We ran CHGNet 0.3.0 (machine-learned potential) on MgSnCoF6 (No. 149) and found that its volume of the unit cell (9 atoms) is 128.4 Å³.